Simulation summary

With r²SCAN, we obtain for Sr2Ho3Se6 (space group C2/m) a plasma energy in r2SCAN of 2.72 eV, a resistivity at 300 K of a square wire 8 nm wide in r2SCAN of 78.5 μΩ cm, a phonon-limited resistivity at 77 K by Ziman's formula in r2SCAN of 6.71 μΩ cm, a Drude lifetime of the electrons at 300 K in r2SCAN of 17.7 fs, a rise of the phonon-limited resistivity with temperature at 300 K in r2SCAN of 0.353 % per K and a ratio of the highest to the lowest resistivity by direction in r2SCAN of 1.21.